Calculated properties

Y/AlAs(001) was studied in r²SCAN, where its interface energy per unit area equals -2.19 J/m2. Ti5Ge3/CdTe(001) was studied in r²SCAN, where its interface energy per unit area equals 0.692 J/m2. Within r²SCAN, TaV2/H-terminated diamond(001) is found to have an interface energy per unit area of 3.03 J/m2. Zr5Ge3/6H-SiC(0001) was studied in r²SCAN, where its interface energy per unit area equals 1.76 J/m2.